DFT results

Crystal	Space group	Theory	Result
Pb6AmF15	R3m	r²SCAN	n(Am 5f) per atom summed over filled states 6.1; VBM-referenced center of mass of the occupied Am 5f partial DOS -0.60 eV; n(F 2p) per atom summed over filled states 5.6; VBM-referenced center of mass of the occupied F 2p partial DOS -4.28 eV
Fe15Ir	Pm-3m	r²SCAN	n(Fe 3d) per atom summed over filled states 6.7; centre of gravity of the occupied Fe 3d states with respect to the Fermi energy -2.37 eV; n(Ir 5d) per atom summed over filled states 8.1; centre of gravity of the occupied Ir 5d states with respect to the Fermi energy -3.37 eV
monoclinic Hf3Zr2Pt2	C2/m	r²SCAN	n(Hf 5d) per atom summed over filled states 3.0; centre of gravity of the occupied Hf 5d states with respect to the Fermi energy -2.27 eV; n(Zr 4d) per atom summed over filled states 3.0; centre of gravity of the occupied Zr 4d states with respect to the Fermi energy -1.52 eV; n(Pt 5d) per atom summed over filled states 8.8; centre of gravity of the occupied Pt 5d states with respect to the Fermi energy -4.51 eV
tetragonal La4SbTe3	I4/mmm	r2SCAN+rVV10	n(La 5d) per atom summed over filled states 2.2; n(La 4f) per atom summed over filled states 0.2; centre of gravity of the occupied La 4f states with respect to the Fermi energy -1.99 eV; n(Sb 5s) per atom summed over filled states 1.5; centre of gravity of the occupied Sb 5s states with respect to the Fermi energy -9.39 eV; n(Sb 5p) per atom summed over filled states 3.7
rhombohedral V2W3Cr2	R-3m	r²SCAN	n(V 3d) per atom summed over filled states 3.8; centre of gravity of the occupied V 3d states with respect to the Fermi energy -1.81 eV; n(W 5d) per atom summed over filled states 5.0; centre of gravity of the occupied W 5d states with respect to the Fermi energy -2.72 eV; n(Cr 3d) per atom summed over filled states 5.2; centre of gravity of the occupied Cr 3d states with respect to the Fermi energy -1.84 eV
BaCu6Te6S	P2	r²SCAN	n(Te 5p) per atom summed over filled states 4.6; centre of gravity of the occupied Te 5p states with respect to the Fermi energy -3.53 eV; n(S 3p) per atom summed over filled states 5.0; centre of gravity of the occupied S 3p states with respect to the Fermi energy -4.53 eV
Fr2PbS3	C2/m	r2SCAN+rVV10	n(Pb 6s) per atom summed over filled states 1.4; VBM-referenced center of mass of the occupied Pb 6s partial DOS -8.34 eV; n(Pb 6p) per atom summed over filled states 1.9; n(S 3p) per atom summed over filled states 4.9; VBM-referenced center of mass of the occupied S 3p partial DOS -1.01 eV
AuInGa	P4/nmm	r²SCAN	n(Au 5d) per atom summed over filled states 9.5; centre of gravity of the occupied Au 5d states with respect to the Fermi energy -5.52 eV; n(In 5s) per atom summed over filled states 1.2; centre of gravity of the occupied In 5s states with respect to the Fermi energy -5.73 eV; n(In 5p) per atom summed over filled states 2.0; centre of gravity of the occupied In 5p states with respect to the Fermi energy -3.79 eV